DFT results

crystal & space group & functional & calculated least direct gap [eV] \\
\hline
CdBeSe$_2$ & Pmc2$_1$, no. 26 & r²SCAN & 2.06 \\